Ge3Te4 (space group No. 12)
functional: PET-OMat-S (machine-learned potential)
K0: 36 GPa

Ba2ScAlS5 (space group No. 36)
functional: r2SCAN+rVV10
K0: 50 GPa

Nb9Zn3Ga2C4 (space group No. 187)
functional: r²SCAN
K0: 172 GPa

GdTi(BO3)2 (space group P-1)
functional: r2SCAN+U
K0: 162 GPa

Th2MgZnAs2N2 (space group No. 115)
functional: r²SCAN
K0: 80 GPa

Sr2TiIrO6 (space group No. 225)
functional: r²SCAN
K0: 196 GPa

CaSiN2 (space group P21/c)
functional: r²SCAN
K0: 121 GPa

TiV4W (space group F-43m)
functional: r²SCAN
K0: 203 GPa